{"compound": "Ti2PdB2", "space_group": "Cmmm", "method": "r2SCAN", "unit cell volume [Å³]": 113.1, "number of atoms in the cell": 10}
{"compound": "Tl3SbSe3", "space_group": "R3m", "method": "PET-OMAD-S (machine-learned potential)", "unit cell volume (hexagonal axes) [Å³]": 605.6, "number of atoms in the cell": 21}
{"compound": "LuAsTe", "space_group": "P4/nmm", "method": "r2SCAN", "unit cell volume (6 atoms) [Å³]": 144.0}
{"compound": "Cu7MgRh6O14", "space_group": "P-1", "method": "r2SCAN", "unit cell volume [Å³]": 324.5, "number of formula units Z": 1}
{"compound": "inverse Heusler Mn2CoSi", "method": "PBEsol", "unit cell volume [Å³]": 172.5, "number of atoms in the cell": 16, "volume per atom [Å³]": 10.78}
{"compound": "Ti4GaC2Se", "space_group": "P-6m2", "method": "LDA", "unit cell volume (Z = 1) [Å³]": 104.2, "volume per atom [Å³]": 13.02}
{"compound": "In2PAs", "space_group": "P-4m2", "method": "PBEsol+D3(BJ)", "unit cell volume [Å³]": 103.6, "number of formula units Z": 1}
{"compound": "HfNbAg", "space_group": "P4/nmm", "method": "optB88-vdW", "unit cell volume [Å³]": 113.9, "number of formula units Z": 2, "volume per atom [Å³]": 18.99}
{"compound": "Ga3SbN3As", "space_group": "P3m1", "method": "r2SCAN", "unit cell volume [Å³]": 118.5, "number of atoms in the cell": 8}
{"compound": "manganese monosulfide", "space_group": "P6_3/mmc", "method": "r2SCAN+U", "unit cell volume [Å³]": 70.92, "number of formula units Z": 2}
{"compound": "TiCoAl4", "space_group": "R-3m", "method": "PBE", "unit cell volume (hexagonal axes, Z = 3) [Å³]": 308.8}
{"compound": "Cs2PtI2Br2", "space_group": "Pmm2", "method": "r2SCAN", "unit cell volume [Å³]": 328.3, "number of atoms in the cell": 7}
{"compound": "caesium silver bismuth chloride double perovskite", "space_group": "Fm-3m", "method": "HSE06", "unit cell volume (40 atoms) [Å³]": 1292}
{"compound": "PtAu2", "space_group": "Cmcm", "method": "PET-OMAD-S (machine-learned potential)", "unit cell volume (12 atoms) [Å³]": 195.2}
{"compound": "GaAl3BSb5", "space_group": "R3m", "method": "r2SCAN", "unit cell volume (hexagonal axes) [Å³]": 813.9, "number of formula units Z": 3}
{"compound": "TlAgHg2Te4", "space_group": "I-42m", "method": "r2SCAN+rVV10", "unit cell volume (Z = 2) [Å³]": 554.2, "volume per atom [Å³]": 34.64}